| formula | symmetry | theory | result | observed |
|---|---|---|---|---|
| tetragonal B₂Ir₂Zn | #139 | r2SCAN meta-GGA | EPC constant λ 0.11; percentage of the electron-phonon coupling constant λ from the three lowest branches 42 %; superconducting transition temperature 0.00 K; superconducting critical temperature Tc (anisotropic calculation) 0.00 K; Sommerfeld constant γ including the electron-phonon factor (1 + λ) 1.6 mJ/(K² mol of formula units); spin-summed density of states at the Fermi energy 0.12 per eV per atom | - |
| TiTaC2 | R-3m | PBEsol + spin-orbit coupling | EPC constant λ 0.48; percentage of the electron-phonon coupling constant λ from the three lowest branches 35 %; superconducting transition temperature 2.1 K; superconducting critical temperature Tc (anisotropic calculation) 2.3 K; critical temperature Tc estimated with McMillan's equation 2.6 K; Allen–Dynes Tc 2.6 K | - |
| tetragonal N₅Ta₄ | #87 | PBEsol + spin-orbit coupling | EPC constant λ 0.70; percentage of the electron-phonon coupling constant λ from the three lowest branches 30 %; superconducting transition temperature 5.3 K; superconducting critical temperature Tc (anisotropic calculation) 5.6 K; critical temperature Tc estimated with McMillan's equation 6.1 K; Allen–Dynes Tc 6.3 K | - |
| hexagonal hafnium metal | #194 | PBEsol + spin-orbit coupling | EPC constant λ 0.91; percentage of the electron-phonon coupling constant λ from the three lowest branches 28 %; superconducting transition temperature 5.7 K; superconducting critical temperature Tc (anisotropic calculation) 5.9 K; critical temperature Tc estimated with McMillan's equation 5.8 K; Allen–Dynes Tc 6.0 K | Hf (hcp, P63/mmc): electron–phonon coupling constant 0.41 (by McMillan's formula, from Tc and Debye temperature with mu* = 0.17), superconducting temperature 0.128 K |
| orthorhombic CaSn | #63 | r2SCAN meta-GGA | EPC constant λ 0.29; percentage of the electron-phonon coupling constant λ from the three lowest branches 39 %; superconducting transition temperature 0.00 K; superconducting critical temperature Tc (anisotropic calculation) 0.00 K; Sommerfeld constant γ including the electron-phonon factor (1 + λ) 2.3 mJ/(K² mol of formula units); spin-summed density of states at the Fermi energy 0.39 per eV per atom | - |
| tetragonal CuSb₃Zr₂ | #115 | PBEsol + spin-orbit coupling | EPC constant λ 0.43; percentage of the electron-phonon coupling constant λ from the three lowest branches 34 %; superconducting transition temperature 0.39 K; superconducting critical temperature Tc (anisotropic calculation) 0.43 K; critical temperature Tc estimated with McMillan's equation 0.45 K; Allen–Dynes Tc 0.46 K | - |